Simulation summary

Within LDA, Al1 Ni1 Pd1 Pt1 in Pmmm is found to have a total spin moment of 0.20 μB/formula unit.
Within PBEsol, Hf2 Nb1 O8 V1 in C222 (remark: another spin order may be lower) is found to have a total spin moment per formula unit of 2.00 μB.
Be1 N3 Sr1 in P4/mbm was studied in PBE, where its magnetic moment per formula unit equals 0.00 μB.
Within r²SCAN, O5 Sb2 in C2/c is found to have a magnetic moment of 0.00 μB/formula unit.
Within r²SCAN, In1 Pt5 Si1 in P4/mmm is found to have a total spin moment of 0.00 μB/formula unit.
Within r2SCAN+rVV10, MgHg2Te2S in Cmc21 is found to have a total spin moment of 0.00 μB/formula unit.
Y2CH in R-3m was studied in r²SCAN, where its magnetic moment per formula unit equals 0.45 μB.
Within r²SCAN, Cl1 Mn1 in R-3m is found to have a magnetic moment of 0.00 μB per formula unit.